Mn5Si3O12 (space group Ia-3d) was studied in SCAN, where its net magnetic moment μ equals 0.7 Bohr magnetons per atom. Within r2SCAN, Bi2ZnZr6 (space group P-62m) is found to have a net magnetic moment μ of 0.0 Bohr magnetons per atom. F8SeTi (space group P-421c) was studied in r2SCAN+rVV10, where its net magnetic moment μ equals 0.0 Bohr magnetons per atom. Within r2SCAN+rVV10, HoS2Tl (space group R-3m) (remark: 4f moments left out) is found to have a net magnetic moment μ of 0.0 Bohr magnetons per atom. B2Ba2F14Si (space group R3) was studied in r2SCAN, where its net magnetic moment μ equals 0.0 Bohr magnetons per atom. Within r2SCAN+U+rVV10, Br6Cs2MnSr (space group P-3m1) is found to have a net magnetic moment μ of 0.0 Bohr magnetons per atom. Ca2PdIn3 (space group Cm) was studied in r2SCAN, where its net magnetic moment μ equals 0.0 Bohr magnetons per atom. Within WC, copper molybdate (CuMoO4) (space group Cmcm) is found to have a net magnetic moment μ of 0.2 Bohr magnetons per atom. CsBaCrCl6 (space group P312) was studied in r2SCAN+U+rVV10, where its net magnetic moment μ equals 0.3 Bohr magnetons per atom. Co2Te6V (space group C2/m) was studied in r2SCAN+rVV10, where its net magnetic moment μ equals 0.0 Bohr magnetons per atom. Within PBEsol+SOC, Mn2CoMg (space group F-43m) (remark: doubtful) is found to have a net magnetic moment μ of 0.3 Bohr magnetons per atom. RuCo3 (space group P4/mmm) (on the lattice of MnCo3) was studied in LDA, where its net magnetic moment μ equals 1.1 Bohr magnetons per atom. Within r2SCAN+rVV10, Br4CeGdH2 (space group P-6m2) is found to have a net magnetic moment μ of 0.8 Bohr magnetons per atom. B2C2W3 (space group P63/mmc) was studied in r2SCAN, where its net magnetic moment μ equals 0.0 Bohr magnetons per atom. Within r2SCAN, CaO4Sr3 (space group I4/mmm) is found to have a net magnetic moment μ of 0.0 Bohr magnetons per atom. Within r2SCAN, AgAu6Mn (space group Amm2) is found to have a net magnetic moment μ of 0.0 Bohr magnetons per atom.